Computed values

- Ge2Si in I4/mmm, started as MoSi2 type: DFT-PBEsol ΔEf 0.3 eV/atom
- Rb2SSe3Y2 in P3m1: r²SCAN+rVV10 electron effective mass m* 0.57 m_e
- K2YUTe4 in P2/m: r²SCAN+rVV10 atomic volume 36 Å³/atom
- P63/mcm Zr5Si3(10-10) on Cmce CoGe2(201): r²SCAN+rVV10 work per unit area to separate the interface into two free surfaces 3.52 J m-2, shortest film–substrate distance 2.44 Å, ΔΦ (Zr5Si3 relative to CoGe2) -1.18 eV